- diamond (C): PBE+D2 unit cell volume 45.24 Å³, number of atoms in the cell 8
- tetragonal Hf2Mo2CN3 (space group P4/mmm): PBEsol unit cell volume 85.96 Å³, number of formula units Z 1
- triclinic MgGe2O5 (space group P-1): MACE-MPA-0 (machine-learned potential) unit cell volume 168.8 Å³, number of formula units Z 2, volume per atom 10.55 Å³
- In3GaN4 (space group P-43m): GFN1-xTB (tight binding) unit cell volume 128.4 Å³, number of formula units Z 1, volume per atom 16.05 Å³
- trigonal TlCaSbI6 (space group P312): r2SCAN+rVV10 unit cell volume 391.9 Å³, number of formula units Z 1, volume per atom 43.54 Å³
- PtTe (space group P-3m1): r2SCAN+D4 unit cell volume 101.0 Å³, number of formula units Z 2, volume per atom 25.24 Å³
- orthorhombic CoNi7B4 (space group Cmm2): r2SCAN unit cell volume (24 atoms) 204.8 Å³
- orthorhombic Hf2PdO (space group Cmcm): r2SCAN unit cell volume 239.5 Å³, number of formula units Z 4
- tetragonal ThMn2Si2 (space group I4/mmm): r2SCAN unit cell volume 176.5 Å³, number of formula units Z 2, volume per atom 17.65 Å³
- hexagonal CrV3S8 (space group P-6m2): r2SCAN+rVV10 unit cell volume 206.9 Å³, number of formula units Z 1, volume per atom 17.24 Å³
- trigonal Mo2CuAl9 (space group P312): MS-PBEl unit cell volume (12 atoms) 181.1 Å³
- grossite CaAl4O7: PBE0 unit cell volume (48 atoms) 596.6 Å³